CsCuSe2 (P21/c) / DFT-r2SCAN / cell volume V (16 atoms) 541.8 Å³